First-principles data

We ran HSE06 + SOC on monoclinic PdSe2 and found that its σ/τ (undoped, 600 K) is 0.033 ×10¹⁸ per Ω m s and its σ/τ (undoped, 900 K) is 0.56 ×10¹⁸ per Ω m s. When InSnTa6 (space group Pm-3, #200) is calculated with r²SCAN+rVV10 (remark: doubtful: it includes the strain energy of another functional's geometry), the enthalpy of formation is 0.0 eV/atom. When CuAu3In (space group Pmmn) is calculated with r2SCAN, the intraband plasma frequency is 5.90 eV, the RMS Fermi velocity is 8.40 ×10⁵ m/s, the resistivity–mean free path product (ρλ) is 12.9 ×10⁻¹⁶ Ω m², the smallest principal plasma frequency is 5.34 eV, the maximum plasma energy ħω_p is 6.24 eV and the resistivity scaling figure of merit ρλ for the best axis is 12.1 ×10⁻¹⁶ Ω m². We ran r2SCAN on CuSe4Y5 (space group C2/m, #12) and found that its spectral position of the reflectivity minimum is 400 nm and its dip reflectance is 18 %. When Na3Ho2BiO6 (space group C2/m) is calculated with r2SCAN, the VB1–VB2 splitting is 1.01 eV. We ran PBEsol on Ga3AlN4 (space group I-42m) (+1.2% biaxial strain in the (001) plane) and found that its average volume per atom is 11 Å3/atom. We ran PBEsol on AsCsCu (space group C2/m, #12) (-1.5% biaxial strain parallel to (100)) and found that its average volume per atom is 29 Å3/atom. When Co2Fe8Ga (space group C2/m, #12) is calculated with r2SCAN, the size of the Ga NMR quadrupolar coupling C_Q is 12.7 MHz and the Ga NQR frequency ν_NQR (highest line) is 6.44 MHz. When C on P's site in Sr2GaSiP (space group P21/m) (in the growth that favours it most) is calculated with r²SCAN+rVV10 with HSE06 band edges, the ΔH_f (E_F = E_VBM + E_g/2) is 2.04 eV. When the (113) surface of Ag2CdSiTe2Se2 (space group Fmm2) (ending in Ag over Se, from the bulk band edges) is calculated with r²SCAN+rVV10, the surface electron affinity (EA) is 4.8 eV. We ran r²SCAN+rVV10 on Br5Cs2IPa (space group I4mm, #107) and found that its absolute value of the spin moment μ_S at the Pa site (SOC included) is 0.89 μB. We ran r2SCAN on RuB2 on CdS(10-10) and found that its areal energy density of the interface is 1.74 J/m2. When Hf2La2O7 (space group Cmc21, #36) is calculated with HSE06, the theoretical minimum vertical gap between the valence and conduction bands is 5.67 eV. When Sn4BiSb2 (space group R-3m) is calculated with r²SCAN+rVV10, the spectral reflectance R(λ) at 450 nm is 88 %, the spectral reflectance R(λ) at 550 nm is 88 %, the spectral reflectance R(λ) at 633 nm is 87 % and the spectral reflectance R(λ) at 650 nm is 87 %. When Cu5Sn2Te7 (space group C2, #5) is calculated with r²SCAN+rVV10, the DOS at E_F with SOC is 0.27 per eV per atom. We ran AM05 on Co2GaW (space group P4/mmm, #123) and found that its average volume per atom is 12 Å3/atom. We ran PBEsol on Sr3Mg3In2Ga (space group P-62m) (remark: without LO-TO splitting) and found that its ω_max(Γ) is 191 cm-1. We ran HSE06 on F3OSb (space group P21/c, #14) and found that its theoretical bandgap energy is 4.2 eV. When GaInS2Se2Zn (space group P1, #1) is calculated with r²SCAN shifted to the HSE06 gap, the principal refractive index at 589 nm (33° from a) is 2.59, the index of refraction at 54° to the b-axis for a wavelength of 589 nm is 2.61 and the index of refraction at 589 nm for light polarized 38° from the c-axis is 2.63. We ran r²SCAN+U+rVV10 on Br4Cl2Tl2W (space group C2/m, #12) and found that its total magnetic moment per atom is 0.0 μB per atom. When AgAl3Ti2 (space group Cmmm, #65) (+1.5% biaxial strain parallel to (010)) is calculated with HSE06, the average volume per atom is 16 Å3/atom. We ran r2SCAN on CuGe2SiSr2 (space group Fmmm, #69) (remark: metallic, and in good metals electrons carry most of the heat) and found that its K/μ is 1.26, its compressional wave velocity is 5.08 km s⁻¹, its transverse wave speed c_T is 3.16 km s⁻¹, its average speed of sound is 3.48 km s⁻¹, its characteristic Debye temperature Θ is 362 K and its minimum lattice thermal conductivity κ_min is 0.77 W/(m K). We ran r2SCAN on YCuSnS3 (space group P21/m) and found that its electron DOS mass m_de is 1.1 mₑ, its effective density of states at the conduction band edge at 300 K is 3.1e+19 cm⁻³, its energy distance from the lowest conduction band to the next is 0.12 eV, its effective mass of holes is 1.0 mₑ, its m*_DOS,h is 1.1 mₑ and its 300 K effective density of valence-band states N_V is 2.8e+19 cm⁻³. When GaInMgSe4 (space group I-4, #82) is calculated with r2SCAN (remark: signs depend on the cell's orientation), the second-order non-linear optical coefficient d14 is -24.3 pm/V and the second-order non-linear optical coefficient d31 is -0.15 pm/V.